Li2NiO2 in #71, conduction-band electrons / r2SCAN+U with spin–orbit coupling / Seebeck coefficient α for a doping density of 1e+18/cm³ at 900 K -798 uV/K / Seebeck coefficient α for a doping density of 1e+19/cm³ at 900 K -599 uV/K / Seebeck coefficient α for a doping density of 1e+20/cm³ at 900 K -402 uV/K / Seebeck coefficient α for a doping density of 1e+21/cm³ at 900 K -213 uV/K
SZO in #62, conduction-band electrons / HSE06 with spin–orbit coupling / Seebeck coefficient α for a doping density of 1e+18/cm³ at 900 K -713 uV/K / Seebeck coefficient α for a doping density of 1e+19/cm³ at 900 K -515 uV/K / Seebeck coefficient α for a doping density of 1e+20/cm³ at 900 K -322 uV/K / Seebeck coefficient α for a doping density of 1e+21/cm³ at 900 K -152 uV/K